Simulation summary

## Zr₄Cu₃ (I4/mmm, No. 139)
EAM (force field) results
volume of the unit cell (Z = 2): 256.4 Å³